We ran r2SCAN on SrAu2F8 [I-4] and found that its volume of the conventional unit cell (Z = 4) is 667.9 Å³ and its volume per atom is 15.18 Å³.

We ran PET-MAD-S 1.6+D3(BJ) (machine-learned potential) on hexagonal zinc telluride [P6₃mc] and found that its cell volume is 111.9 Å³ and its number of formula units Z is 2.

When GaAl₂BN₄ [Imm2] is calculated with r2SCAN, the conventional cell volume (16 atoms) is 159.9 Å³.

When NaRu₄P₄ [P4/mmm] is calculated with r2SCAN+rVV10, the volume of the conventional unit cell is 146.1 Å³ and the number of formula units Z is 1.

We ran r2SCAN+rVV10 on Pt₂NiCoAl₆ [P3m1] and found that its unit cell volume (10 atoms) is 146.6 Å³.

When RhTe [P-3m1] is calculated with PBEsol, the conventional cell volume is 93.96 Å³ and the number of atoms in the cell is 4.

We ran r2SCAN on ScAgCuZn [F-43m] and found that its cell volume (16 atoms) is 255.6 Å³.

We ran PBEsol on Y₃Ge₂ [P4/mbm] and found that its volume of the conventional unit cell (10 atoms) is 236.4 Å³.

When dicobalt arsenide [P6̄2m] is calculated with PBE, the unit cell volume (9 atoms) is 109.1 Å³ and the volume per atom is 12.12 Å³.

When L12 Pt₃In is calculated with PBE, the cell volume V (Z = 1) is 66.36 Å³ and the volume per atom is 16.59 Å³.

We ran SevenNet-l3i5 (machine-learned potential) on Au₂CdSnSe₄ [I4̄2m] and found that its cell volume (Z = 2) is 467.2 Å³ and its volume per atom is 29.20 Å³.

When Ba₅SnS₆ [C2/m] is calculated with PBEsol, the conventional cell volume (Z = 2) is 730.8 Å³.

We ran revPBE+D3(BJ) on GeSi₂N₄ [Cc] and found that its unit cell volume (Z = 4) is 281.2 Å³.

We ran PET-OMat-S (machine-learned potential) on B20 PtAl [P213] and found that its volume of the unit cell (Z = 4) is 118.6 Å³ and its volume per atom is 14.83 Å³.

When TaHfMo₂P₄ [Amm2] is calculated with BEEF-vdW, the volume of the unit cell is 251.1 Å³ and the number of atoms in the cell is 16.

We ran optB86b-vdW on IrAg7 [Fm-3m] and found that its volume of the unit cell is 532.0 Å³ and its number of formula units Z is 4.